Task: estimate the r2SCAN+rVV10 result for cubic LaS(100)/cubic ZnGa2O4(100).
Answer: minimum distance across the interface d_min 2.24 Å and potential step due to the interface dipole -2.99 eV